Calculated properties

Compound; Space group; Case; Method; Result
tetragonal Heusler FeRh2Sb; -; (1 0 1)-oriented surface, top layer half a layer of Fe, then Rh; r2SCAN meta-GGA; outward relaxation of surface Fe atoms relative to the slab center -0.28 Å
stannite CdCu2SiTe4; -; (0 0 1)-oriented surface, top layer half a layer of Cu, then 2 Te; r2SCAN+rVV10; outward relaxation of surface Cu atoms relative to the slab center -1.26 Å
Sc-Mg-Ni compound ScMgNi; Cmcm; (0 1 0)-oriented surface, top layer Mg, then Sc; r2SCAN meta-GGA; outward relaxation of surface Mg atoms relative to the slab center -0.05 Å
zirconium oxide (Zr3O); R-3c; (10-10)-oriented surface, top layer Zr3O, then Zr3O; r2SCAN meta-GGA; outward relaxation of surface O atoms relative to the slab center -0.09 Å
lanthanum palladium silicide (La3Pd4Si4); Immm; (1 1 4)-oriented surface, top layer Si, then Si and LaPd; r2SCAN meta-GGA; outward relaxation of surface Si atoms relative to the slab center -0.28 Å
nickel platinum fluoride (NiPtF2); R-3m; (01-111)-oriented surface, top layer half a layer of Pt, then F; r2SCAN+rVV10; outward relaxation of surface Pt atoms relative to the slab center -1.04 Å
c-S2Ti; -; (1 1 0)-oriented surface, top layer half a layer of S2Ti, then S2Ti; r2SCAN meta-GGA; "outward relaxation of surface Ti atoms relative to the slab center -0.52 Å; outward relaxation of surface S atoms relative to the slab center 0.10 Å"
calcium gallium antimonide (Ca5Ga2Sb6); Pbam; (0 1 0)-oriented surface, top layer half a layer of Ca, then Ca and Sb; r2SCAN+rVV10; outward relaxation of surface Ca atoms relative to the slab center -0.29 Å
Nb2Pt3; Immm; (110) surface, ending in Nb2Pt3 over Nb2Pt3; r2SCAN meta-GGA; "outward relaxation of surface Nb atoms relative to the slab center -0.07 Å; outward relaxation of surface Pt atoms relative to the slab center -0.03 Å"
Fe-Ga compound FeGa3; P42/mnm; (1 1 1)-oriented surface, top layer half a layer of Ga, then Ga; r2SCAN meta-GGA; outward relaxation of surface Ga atoms relative to the slab center -0.14 Å
Rb2PbCr2O8; R-3m; (0001) surface, ending in Rb over 3 O; r2SCAN meta-GGA; outward relaxation of surface Rb atoms relative to the slab center -0.10 Å
Ba3Fe2Ge4O14; C2; (100) surface, ending in half a plane of BaFe2 over 2 O; r2SCAN+U; outward relaxation of surface Ba atoms relative to the slab center -0.17 Å
Mg-Au compound Mg3Au; P63/mmc; (0001)-oriented surface, top layer Mg, then MgAu; r2SCAN meta-GGA; outward relaxation of surface Mg atoms relative to the slab center -0.09 Å
calcium lanthanum selenide (CaLa2Se4); I-42d; (1 0 0)-oriented surface, top layer half a layer of Ca, then 2 Se; r2SCAN+rVV10; outward relaxation of surface Ca atoms relative to the slab center -0.36 Å
vanadium chromium boride (VCrB3); Cmcm; (0 1 0)-oriented surface, top layer Cr, then B; r2SCAN meta-GGA; outward relaxation of surface Cr atoms relative to the slab center 0.04 Å
yttrium gold silicide (YAu2Si2); I4/mmm; (1 0 1)-oriented surface, top layer half a layer of Y, then Au; r2SCAN meta-GGA; outward relaxation of surface Y atoms relative to the slab center -0.41 Å
SrCl2·2H2O; C2/c; (001) surface, ending in H over O and H; r2SCAN+rVV10; outward relaxation of surface H atoms relative to the slab center -0.57 Å
L12 Rh3Ti; -; (1 1 0)-oriented surface, top layer half a layer of Rh, then TiRh; r2SCAN meta-GGA; outward relaxation of surface Rh atoms relative to the slab center -0.14 Å
PdS2O7; P21/c; (12-1) surface, ending in half a plane of O over 2 O, half a plane of O and SO2; r2SCAN meta-GGA; outward relaxation of surface O atoms relative to the slab center 0.08 Å
B2CRh2Sm; I4/mmm; (1 0 1)-oriented surface, top layer half a layer of Sm, then Rh; r2SCAN meta-GGA; outward relaxation of surface Sm atoms relative to the slab center -0.36 Å
rock-salt AsIn; Fm-3m; (1 1 1)-oriented surface, top layer half a layer of As, then In; r2SCAN meta-GGA; outward relaxation of surface As atoms relative to the slab center 0.04 Å
scandium iron silicide (ScFeSi); Pnma; (0 0 1)-oriented surface, top layer half a layer of Si, then half a layer of Fe, half a layer of Fe, half a layer of Si and Sc; r2SCAN meta-GGA; outward relaxation of surface Si atoms relative to the slab center -0.25 Å
Ti-Ga compound TiGa2; I41/amd; (1 0 1)-oriented surface, top layer Ga, then Ga, Ga and Ti; r2SCAN meta-GGA; outward relaxation of surface Ga atoms relative to the slab center -0.20 Å
Co3InSnS2; R-3m; (01-15) surface, ending in half a plane of CoSn over S; r2SCAN meta-GGA; "outward relaxation of surface Sn atoms relative to the slab center -0.17 Å; outward relaxation of surface Co atoms relative to the slab center -0.25 Å"
β-AlNaO2; -; (0 1 0)-oriented surface, top layer O, then NaAl; r2SCAN meta-GGA; outward relaxation of surface O atoms relative to the slab center -0.10 Å
Rh-Co-Sn compound Rh2CoSn; I4/mmm; (1 0 1)-oriented surface, top layer half a layer of Sn, then Rh; r2SCAN meta-GGA; outward relaxation of surface Sn atoms relative to the slab center -0.07 Å
Sr3Ga2As4; C2/c; (10-1) surface, ending in Ga over As; r2SCAN+rVV10; outward relaxation of surface Ga atoms relative to the slab center -0.72 Å
La2NiSb; Pnma; (101) surface, ending in Sb over La; r2SCAN+rVV10; outward relaxation of surface Sb atoms relative to the slab center -0.15 Å
Cr-Al compound Cr4Al11; P-1; (1 0 -1)-oriented surface, top layer Al, then Al and CrAl3; r2SCAN meta-GGA; outward relaxation of surface Al atoms relative to the slab center -0.12 Å
zinc manganese scandium sulfide (ZnMnScS4); Imma; (0 1 1)-oriented surface, top layer half a layer of Mn, then Zn; r2SCAN meta-GGA; outward relaxation of surface Mn atoms relative to the slab center -0.41 Å
rock-salt MnO; Fm-3m; (110) surface, ending in MnO over MnO; r2SCAN+U; "outward relaxation of surface O atoms relative to the slab center -0.09 Å; outward relaxation of surface Mn atoms relative to the slab center -0.11 Å"
B2FeO4; P-1; (0 1 1)-oriented surface, top layer B, then 2 O; r2SCAN+U; outward relaxation of surface B atoms relative to the slab center -0.31 Å